Sc<sub>2</sub>MnGa<sub>8</sub> (No. 123); r²SCAN; largest magnetic moment from the spin density integrated over an atomic sphere: 2.88 μB
LaMnNi2 (R-3m); r²SCAN; largest magnetic moment from the spin density integrated over an atomic sphere: 3.62 μB
Ag<sub>2</sub>CuNiF<sub>6</sub> (No. 14); r2SCAN+U; largest magnetic moment from the spin density integrated over an atomic sphere: 1.73 μB; average spin splitting in the highest 1 eV of occupied states: 0.006 eV; average spin splitting within 1 eV above the conduction band minimum: 0.002 eV; altermagnetic stabilisation energy, min E<sub>other</sub> − min E<sub>AM</sub>: 0.9 meV per magnetic atom
Fe<sub>2</sub>CuAl<sub>2</sub> (No. 166); r²SCAN; largest magnetic moment from the spin density integrated over an atomic sphere: 2.48 μB